Calculated properties

Boltzmann equation in r2SCAN, with Al's mass set to 69.7 run on GaAlP2 (space group I-42d), temperature: 300, grain: 20, mass of: Al, mass: 69.7 finished: directionally averaged κL at room temperature from the r2SCAN phonon BTE with one element's mass altered = 103.96 W/(m·K), lattice thermal conductivity along the most conductive direction at room temperature (BTE, r2SCAN, atomic mass of one element changed) = 105.76 W/(m·K), lowest directional κL at room temperature (r2SCAN, phonon BTE, mass of one element altered) = 100.38 W/(m·K), ratio of maximum to minimum directional lattice thermal conductivity at room temperature from the Boltzmann transport equation with r2SCAN and an altered atomic mass for one element = 1.05, κ_lat (avg., isotopically pure, 300 K, r2SCAN-BTE, mass of one element modified) = 109.36 W/(m·K), mean fractional linewidth ⟨Γ/ω⟩ at room temperature from the phonon BTE (r2SCAN, one element assigned a different mass) = 0.60 %